Computed values

We ran PET-OMAD-S (machine-learned potential) on AgZn2InSe4 [I-42m] and found that its cell volume V is 395.4 Å³, its number of formula units Z is 2 and its volume per atom is 24.71 Å³.
We ran r2SCAN+U on NiCoF<sub>6</sub> [R-3] and found that its cell volume V (hexagonal axes) is 278.4 Å³, its number of atoms in the cell is 24 and its volume per atom is 11.60 Å³.
When Ag<sub>2</sub>HgS<sub>2</sub> [P2<sub>1</sub>/c] is calculated with r²SCAN, the cell volume V (10 atoms) is 239.5 Å³ and the volume per atom is 23.95 Å³.
When zircon-type yttrium chromate(V) is calculated with r2SCAN0, the cell volume V (Z = 4) is 310.3 Å³.
When hcp hafnium metal [P6<sub>3</sub>/mmc] is calculated with GGA-PBE, the cell volume V is 45.09 Å³, the number of atoms in the cell is 2 and the volume per atom is 22.55 Å³.
When ordered Sn<sub>2.5</sub>Si<sub>1.5</sub>Pb [Imm2] is calculated with GGA-PBEsol, the cell volume V is 615.8 Å³ and the number of atoms in the cell is 20.
We ran HISS+SOC on LaSnN [P4/nmm] and found that its cell volume V (6 atoms) is 157.5 Å³.
When CdTiSeO6 [P312] is calculated with r²SCAN, the cell volume V is 103.9 Å³ and the number of formula units Z is 1.
We ran optB88-vdW on NbMo<sub>2</sub>S<sub>6</sub> [Cm] and found that its cell volume V is 335.3 Å³ and its number of formula units Z is 2.
We ran rev-vdW-DF2 on TaPt2S6 [C2/m] and found that its cell volume V (Z = 2) is 346.7 Å³ and its volume per atom is 19.26 Å³.
We ran r²SCAN on SnGe2Si5C4 [Pm] and found that its cell volume V is 169.4 Å³ and its number of formula units Z is 1.
We ran MACE-MPA-0 (machine-learned potential) on Ti<sub>2</sub>HgCd [Fm-3m] and found that its cell volume V is 303.8 Å³ and its number of formula units Z is 4.
When wurtsalt ZnZrN<sub>2</sub> is calculated with rev-vdW-DF2, the cell volume V is 49.24 Å³ and the number of formula units Z is 1.
We ran MACE-MPA-0+D3(BJ) (machine-learned potential) on KLaHf<sub>2</sub>O<sub>6</sub> [P4/mmm] and found that its cell volume V (10 atoms) is 138.0 Å³ and its volume per atom is 13.80 Å³.
When Mg<sub>2</sub>Ga<sub>2</sub>O<sub>5</sub> [Pbam] is calculated with r²SCAN, the cell volume V is 342.0 Å³, the number of formula units Z is 4 and the volume per atom is 9.500 Å³.
We ran r²SCAN on CuLaO2 [C2/m] and found that its cell volume V (8 atoms) is 144.7 Å³.
We ran r²SCAN on La<sub>2</sub>Rh<sub>4</sub>Sn<sub>3</sub>Sb [P-4m2] and found that its cell volume V (10 atoms) is 218.5 Å³.
We ran rMS-RPBEl on LaNiBi<sub>2</sub> [P4/nmm] and found that its cell volume V (Z = 2) is 208.1 Å³.
When NbMoGe<sub>4</sub> [P4/mmm] is calculated with PET-OMat-S (machine-learned potential), the cell volume V is 95.95 Å³, the number of atoms in the cell is 6 and the volume per atom is 15.99 Å³.
We ran HSE on SrSmGa3O7 [Cmm2] and found that its cell volume V is 674.4 Å³ and its number of formula units Z is 4.
We ran GGA-PBE on GdCo<sub>3</sub>B<sub>2</sub> [P6/mmm] and found that its cell volume V is 65.88 Å³ and its number of formula units Z is 1.
We ran GGA-PBEsol on dipotassium chromate (K<sub>2</sub>CrO<sub>4</sub>) [Cmcm] and found that its cell volume V (Z = 4) is 494.3 Å³.
When Rh<sub>4</sub>AuMg<sub>3</sub> [P4/mmm] is calculated with BEEF-vdW, the cell volume V is 125.9 Å³ and the number of atoms in the cell is 8.
We ran DFT-LDA on VNb<sub>2</sub> [I4/mmm] and found that its cell volume V (Z = 2) is 93.44 Å³.